First-principles data

| formula | space group | system | theory | result |
|---|---|---|---|---|
| PaTl₂Br₄Cl₂ | C2/m | - | r2SCAN+rVV10 shifted to the HSE06 gap | refractive index at long wavelengths 1.94; electronic permittivity 3.77; refractive index at 589 nm 1.99; birefringence at long wavelengths 0.038; birefringence at 589 nm 0.041; Abbe number 28 |
| chalcopyrite-type ZnGeP₂ | - | +1% biaxial strain in (110), no Poisson relaxation | r²SCAN | energy relative to the unstrained cell 2.560 meV/atom; mean in-plane stress, positive in tension 2.014 GPa |